formula & space group & case & functional & Seebeck coefficient at 600 K (doping 1e+18 per cm³) [μV/K] & Seebeck coefficient at 600 K (doping 1e+19 per cm³) [μV/K] & Seebeck coefficient at 600 K (doping 1e+20 per cm³) [μV/K] & Seebeck coefficient at 600 K (doping 1e+21 per cm³) [μV/K] \\
\hline
Al5Sb3Te3 & Pmm2, orthorhombic & electron carriers & r2SCAN+SOC & -627 & -430 & -243 & -97 \\